ordered Sb<sub>2</sub>S<sub>0.5</sub>Te<sub>2.5</sub>, neutral S on the Sb site (S<sub>Sb</sub>) (site 3 of 4) in a sheet, supercell size: 20 atoms; TASK; calculated largest spacing between adjacent energy levels near the Fermi level: 0.946 eV; calculated energy of the lowest unoccupied state relative to the highest occupied state: 0.000 eV
SrVAs<sub>2</sub>O<sub>8</sub> (space group No. 12); r²SCAN+U; average Bader volume of Sr: 17.8 Å3; average Bader volume of V: 6.8 Å3; average Bader volume of As: 7.8 Å3; average Bader volume of O: 15.2 Å3
germanium/AlPSb (Sb fraction 0.375) interface, pseudomorphic on Ge(110); HSE06 with spin–orbit coupling (remark: this method failed a lab check: barrier for electrons); CBO (second layer relative to the first layer): -0.234 eV
CdAsO<sub>2</sub>F (space group No. 11); DFT (r2SCAN); Cd 4d orbital occupancy per atom: 9.9; Cd 4d-band center vs. VBM (occupied states): -7.00 eV; As 4s orbital occupancy per atom: 1.4; As 4s-band center vs. VBM (occupied states): -7.39 eV; As 4p orbital occupancy per atom: 1.7; As 4p-band center vs. VBM (occupied states): -3.97 eV
InHBr (space group No. 71); GAM; lowest ω<sub>opt</sub>(Γ) (< 0 if imaginary): 24.20 1/cm; ⟨ε<sub>∞</sub>⟩: 3.926; polarization-averaged long-wavelength refractive index: 1.982
SnAlSbO<sub>6</sub> (space group No. 163), Ga dopant on a Sn site (Ga<sub>Sn</sub>); r²SCAN with HSE06 band edges (remark: further charges may be stable); ZPL energy for electron capture by the 0 charge state: 2.21 eV; lattice relaxation energy for electron capture by the 0 charge state: 1.16 eV; mean energy of the phonons coupled to electron capture by a center of charge 0: 61 meV; lower bound on the HR factor for electron capture at charge 0: 19.2; classical energy barrier to non-radiative electron capture by the defect in charge state 0: 0.23 eV; E<sub>em</sub> (radiative e⁻ capture, initial charge 0): 1.04 eV
TaLiN<sub>2</sub> (space group No. 15); DFT (r2SCAN); average electron effective mass: 0.51 mₑ
smithsonite (ZnCO3) (space group R-3c), interstitial O; r²SCAN with HSE06 band edges; (0/+) thermodynamic transition level above the valence band edge: 0.69 eV; (0/+) thermodynamic transition level below the conduction band edge: 5.13 eV; (-/0) thermodynamic transition level above the valence band edge: 2.64 eV; (-/0) thermodynamic transition level below the conduction band edge: 3.19 eV; (2-/-) thermodynamic transition level above the valence band edge: 2.84 eV; (2-/-) thermodynamic transition level below the conduction band edge: 2.99 eV
AgPt<sub>2</sub>Sr<sub>2</sub> (space group No. 71); DFT (r2SCAN); calculated SOC-corrected band gap: 0.00 eV
CaFr<sub>2</sub>H<sub>4</sub> (space group No. 139); SOGGA; average electron effective mass: 0.49 mₑ
LuSF (space group No. 166); DFT (r2SCAN); E_above_hull: 22 meV per atom; cohesion energy: 5.95 eV atom⁻¹; calculated density: 6.84 g/cc; vs measured: LuSF (hexagonal β, P63/mmc): density = 6.73 g/cm³ (X-ray density)
ordered Ge<sub>0.5</sub>Si<sub>0.5</sub>O<sub>2</sub> (space group No. 13), temperature: 300, bands: hse06, carriers: electrons, doping: 19; strained cells' levels (r²SCAN, without spin-orbit coupling); electron deformation potential: 14.9 eV
Hf<sub>2</sub>Zn<sub>2</sub>BaO<sub>7</sub> (space group No. 139); DFT (r2SCAN); ratio of bulk modulus to shear modulus: 2.34; longitudinal speed of sound: 5.73 km/s; sound velocity v<sub>T</sub> (shear mode): 2.99 km/s; average sound velocity: 3.34 km/s; Debye temperature: 426 K; κ<sub>min</sub>: 1.2 W/m-K
EuK<sub>2</sub>P<sub>2</sub>S<sub>7</sub> (space group No. 5); r²SCAN+rVV10; local magnetic moment on Eu: 6.42 Bohr magnetons
Pb3Zn3WO6(PO4)2 (space group P321); DFT (r2SCAN); highest thickness-shear piezoelectric coupling K²: 5.1 %; maximum effective transverse piezoelectric coefficient e<sub>31</sub>,f: 0.89 C m⁻²; maximum piezoelectric energy-harvesting figure of merit (FOM): 3.7 GPa
FeY<sub>2</sub>O<sub>5</sub> (space group No. 62), calculated at 300 K; r²SCAN+U; phonon thermal conductivity: 5.6 W/m-K; isotope-pure lattice thermal conductivity (LTC): 5.6 W/m-K; lattice thermal conductivity at a grain size of 100 nm: 3.5 W/m-K; thermal diffusivity of the lattice: 2.3 mm²/s; C<sub>V</sub>/V: 2.49 MJ/(m³ K); specific-heat-weighted anharmonic phonon linewidth in percent of frequency: 2.3
Mn<sub>2</sub>LaSi<sub>3</sub> (space group No. 63); DFT (r2SCAN); plasma frequency ω<sub>p</sub>: 1.90 eV; √⟨v_F²⟩: 2.58 ×10⁵ m/s; ρλ: 38.5 ×10⁻¹⁶ Ω m²; minimum plasma frequency: 1.47 eV; largest principal plasma frequency: 2.13 eV; product of bulk resistivity and mean free path (ρ<sub>0λ</sub>) along the optimal axis: 29.8 ×10⁻¹⁶ Ω m²
Mg4IrAg (space group C2/m); DFT (r2SCAN); density of states at the Fermi level: 0.29 per eV per atom
AgCuIn2Te4 (space group I-42m); r²SCAN+rVV10; elastic stiffness constant C<sub>11</sub>: 62.8 GPa; elastic stiffness constant C<sub>12</sub>: 42.2 GPa; elastic stiffness constant C<sub>13</sub>: 41.6 GPa; elastic stiffness constant C<sub>33</sub>: 62.3 GPa; elastic stiffness constant C<sub>44</sub>: 24.3 GPa; elastic stiffness constant C<sub>66</sub>: 24.4 GPa
C2/c Ta2O5(100) on F-43m ZnS(110); r²SCAN+rVV10; ideal work of separation (W<sub>sep</sub>): 0.42 J/m^2; shortest interatomic distance across the interface: 2.05 Å; interface dipole Δ: -0.29 eV
TaS2 (space group P63/mmc); r²SCAN+rVV10; visible transmittance T<sub>vis</sub> at a film thickness of 10 nm: 63 %; energy width ΔE of the hyperbolic window: 0.45 eV; mean ε2 over 800–2500 nm (interband only, no Drude term): 1.2
In<sub>2</sub>O<sub>5</sub>P (space group No. 2), vacancy on the O sublattice (V<sub>O</sub>), lattice site 2i, frac. coords [0.26, 0.99, 0.04]; hybrid DFT (HSE06) (remark: further charges may be stable); (0/2+) thermodynamic transition level above the valence band edge: 1.92 eV; (0/2+) thermodynamic transition level below the conduction band edge: 1.43 eV
AsI<sub>3</sub>F<sub>6</sub> (space group No. 2); r²SCAN+rVV10 shifted to the HSE06 gap; static index of refraction (electronic only): 1.89; optical permittivity ε<sub>opt</sub>: 3.58; n at 589 nm: 2.04; long-wavelength birefringence: 0.562; birefringence at 589 nm: 0.793; optical absorption edge at 1 μm⁻¹ (direct transitions only): 2.41 eV
Pt<sub>6</sub>CoFe<sub>3</sub> (space group No. 11); DFT (r2SCAN); plasma frequency ω<sub>p</sub>: 3.97 eV; √⟨v_F²⟩: 4.18 ×10⁵ m/s; ρλ: 18.9 ×10⁻¹⁶ Ω m²; minimum plasma frequency: 3.52 eV; largest principal plasma frequency: 4.46 eV; product of bulk resistivity and mean free path (ρ<sub>0λ</sub>) along the optimal axis: 14.1 ×10⁻¹⁶ Ω m²
CuInHfSe3 (space group Cmcm); DFT (r2SCAN); ratio of bulk modulus to shear modulus: 1.76; longitudinal speed of sound: 3.14 km/s; sound velocity v<sub>T</sub> (shear mode): 1.79 km/s; average sound velocity: 1.98 km/s; Debye temperature: 207 K; κ<sub>min</sub>: 0.46 W/m-K
IrNb (space group No. 51); DFT (r2SCAN); plasma frequency ω<sub>p</sub>: 5.59 eV; √⟨v_F²⟩: 5.05 ×10⁵ m/s; ρλ: 8.47 ×10⁻¹⁶ Ω m²; minimum plasma frequency: 4.64 eV; largest principal plasma frequency: 6.25 eV; product of bulk resistivity and mean free path (ρ<sub>0λ</sub>) along the optimal axis: 6.64 ×10⁻¹⁶ Ω m²
SnPd<sub>4</sub>Ca<sub>2</sub>Sb<sub>3</sub> (space group No. 115); DFT (r2SCAN); average partial charge on calcium by Bader partitioning: 1.46 e; average partial charge on palladium by Bader partitioning: -0.73 e; average partial charge on tin by Bader partitioning: 0.31 e; average partial charge on antimony by Bader partitioning: -0.10 e
YbYGe2O7 (space group C2); DFT (r2SCAN); Yb 5d orbital occupancy per atom: 1.1; Yb 5d-band center vs. VBM (occupied states): -2.87 eV; Yb 4f orbital occupancy per atom: 13; Yb 4f-band center vs. VBM (occupied states): -1.19 eV; Y 4d orbital occupancy per atom: 1.1; Y 4d-band center vs. VBM (occupied states): -2.85 eV
PdIrRhTa (space group No. 47); DFT (r2SCAN); Pd 4d orbital occupancy per atom: 9.1; centroid of the occupied Pd 4d PDOS (E<sub>F</sub> = 0): -4.04 eV
Cs6SnO (space group C2/m); DFT (r2SCAN); sliding barrier ΔE<sub>slide</sub>: 1.11 meV Å⁻²; barrier height for layer gliding (at the higher-barrier gap where there are two): 1.11 meV Å⁻²
Zr3ScV4Ge4 (space group I4mm); DFT-PBEsol; B<sub>0</sub>: 152 GPa
ZnMnPb<sub>2</sub>O<sub>2</sub>SeS (space group No. 156); MACE-MPA-0 (machine-learned potential) (remark: without LO-TO splitting); highest Γ-point phonon frequency: 474 1/cm